First-principles data

Formula & Symmetry & System & Theory & Result \\
\hline
BaCrSeO6 & C2 & - & DFT-r2SCAN & largest spin moment on one atom 2.000 μB \\
V$_{5}$MgO$_{12}$ & C2 & -1% uniaxial strain parallel to [100] & r²SCAN+rVV10 & largest spin moment on one atom 2.008 μB \\
CuSrO$_{6}$I & P312 & +1.5% uniaxial strain parallel to [1$\bar{1}$00] & HISS & largest spin moment on one atom 1.150 μB; energy relative to the unstrained cell 1.588 meV/atom; uniaxial stress, positive in tension 2.537 GPa \\